Computed values

crystal & symmetry & method & theoretical band gap E$_g$ [eV] \\
\hline
CaBeSbH & #156 & PBEsol+D3(BJ) & 1.20 \\
SeO$_2$ & #92 & hybrid DFT (HSE06) & 3.72 \\